Computed values

CoCuNi2 (R-3m) was studied in PET-OMat-S (machine-learned potential), where its unit cell volume (hexagonal axes) equals 132.1 Å³ and its number of atoms in the cell equals 12. Rh5Si3 (Pbam) was studied in r2SCAN, where its unit cell volume (Z = 2) equals 211.5 Å³. Within LDA, Ge2SbScSe5 (P3m1) is found to have a cell volume (Z = 1) of 213.8 Å³ and a volume per atom of 23.75 Å³. Si2Sn (Imm2) was studied in r2SCAN, where its cell volume equals 296.1 Å³ and its number of formula units Z equals 4. Within rVV10, GeIrV6 (Pm-3) is found to have a unit cell volume (Z = 1) of 110.2 Å³. AlCuMo3Nb3 (R3) was studied in PBEsol, where its unit-cell volume (hexagonal axes) equals 373.6 Å³, its number of formula units Z equals 3 and its volume per atom equals 15.56 Å³. Sc3AlN (Pm-3m) was studied in r2SCAN, where its cell volume equals 85.35 Å³, its number of formula units Z equals 1 and its volume per atom equals 17.07 Å³. NiAs-type vanadium(II) sulfide was studied in PBE, where its cell volume equals 53.20 Å³ and its number of formula units Z equals 2. B4ThW (Cmmm) was studied in r2SCAN, where its conventional cell volume equals 272.8 Å³ and its number of atoms in the cell equals 24. HfZrGe2Si2 (F222) was studied in PBEsol, where its cell volume equals 400.5 Å³ and its number of atoms in the cell equals 24. AlCu2GaO4 (P-3m1) was studied in PBEsol, where its volume of the unit cell equals 83.46 Å³ and its number of atoms in the cell equals 8. AsGa2P (Pmc21) was studied in PET-MAD-S 1.6+D3(BJ) (machine-learned potential), where its unit cell volume (8 atoms) equals 169.3 Å³.